According to DFT (LDA), FePd3 (#139) has a magnetocrystalline anisotropy energy density (positive for an easy axis) of -0.541 MJ/m³, a mL (most magnetic element) of 0.094 μ_B, a Voigt-Reuss-Hill Poisson ratio ν_VRH of 0.340, a longitudinal wave velocity of the polycrystalline aggregate of 5.335 km s⁻¹, a S-wave velocity of the polycrystalline material of 2.630 km s⁻¹ and a ΘD (elastic) of 368.5 K.